Simulation summary

| Compound | Space group | System | Functional | Lowest zone-center optical phonon frequency (negative if imaginary) [1/cm] |
|---|---|---|---|---|
| ordered In₀.₅Ga₀.₅Te | I4/mcm, tetragonal | uniaxially strained by -1.5% along [100], zero transverse strain | BEEF-vdW | -26.70 |